Computed values

When tetragonal CaLa₅Te₈ (space group No. 82) is calculated with r²SCAN+rVV10, the occupied Te 5p band center relative to the Fermi level is -3.80 eV.
When tetragonal ZrAu₂ (space group No. 139) is calculated with r²SCAN, the mean-field critical temperature is 129 K and the bandwidth of the spin-wave dispersion is 311 meV.
We ran r²SCAN+rVV10 with HSE06 band edges on P21 HfZrO4(001) [ferroelectric hafnia (100)] on I41/a BaWO4(101) and found that its band offset VBM(HfZrO₄) − VBM(BaWO₄) is -0.453 eV and its band offset CBM(HfZrO₄) − CBM(BaWO₄) is -0.949 eV.
We ran SCAN on hexagonal ordered Sn₀.₂₅Si₀.₇₅ (space group No. 187) and found that its theoretical VBM–CBM gap is 0.0 eV.
When monoclinic Na₂HgGeO₄ (space group No. 7) is calculated with HSE06, the theoretical minimum direct energy gap is 2.99 eV.
When rhombohedral SnSb₃ (space group No. 166) is calculated with PBEsol, the lowest zone-centre optic mode frequency (negative when imaginary) is 32.52 1/cm.
We ran HSE06 with spin–orbit coupling on electrons in AgVF6 (space group P42/mcm) (remark: The electrons are so heavy that they may hop rather than move in bands, which the calculation assumes) and found that its Seebeck coefficient (1e+18 cm⁻³ doping, 300 K) is -842 μV/K, its Seebeck coefficient (1e+19 cm⁻³ doping, 300 K) is -644 μV/K, its Seebeck coefficient (1e+20 cm⁻³ doping, 300 K) is -446 μV/K and its Seebeck coefficient (1e+21 cm⁻³ doping, 300 K) is -250 μV/K.
We ran r²SCAN+rVV10 shifted to the HSE06 gap on triclinic C₆H₈AgIN₂ (space group No. 2) and found that its refractive index n (λ → ∞) is 1.87, its ion-clamped dielectric constant is 3.50, its refractive index at 589 nm is 1.93, its birefringence Δn at long wavelengths is 0.179, its birefringence value (Δn) at λ = 589 nm is 0.196 and its Abbe number is 20.